Fe₂CrMn₅Mo₄ [C2/m, #12] / HSE06 hybrid DFT / theoretical energy band gap: 0.00 eV
wurtzstannite copper cadmium germanium sulfide, v_Cd center, in the growth that favours it most / r2SCAN with HSE06 band edges (remark: further charges may be stable) / E_form at the VBM (q = 0): 2.29 eV / E_form at the VBM (q = -2): 2.60 eV
CsK2Np3S8 [Pc] / r2SCAN+rVV10 / energy above the hull (EAH): 114 meV/atom / crystal binding energy relative to isolated atoms: 4.62 eV atom⁻¹ / theoretical density: 4.38 g/cm^3 / energy of formation including the spin-orbit interaction: -1.618 eV atom⁻¹
potassium germyl (KGeH₃) [P2₁/m, #11], Kᵢ center, in equilibrium with the phases into which the crystal would decompose / r2SCAN with HSE06 band edges / E_form at the VBM (q = +1): -0.59 eV / E_form at the VBM (q = 0): 2.34 eV / E_form at the VBM (q = -1): 5.75 eV
Hf₅N₄ [C2/m, #12], no spin / r2SCAN meta-GGA / theoretical energy band gap: 0.00 eV
WBi₆O₁₂ (145̄0) [R3̄, #148], terminated by 2 Bi (out of Bi₆WO₄), with 2 O, 2 O, Bi₄WO₄ (out of Bi₆WO₄) and 2 O beneath / r2SCAN meta-GGA / outward relaxation of surface Bi atoms relative to the slab center: -0.15 angstrom
Cu₆CsO₈ [C2/m, #12] / r2SCAN meta-GGA / V/N: 19.4 A^3/atom
IrNiCo₂Sc₄ [R3̄m, #166] / r2SCAN meta-GGA / D(EF): 0.35 per eV per atom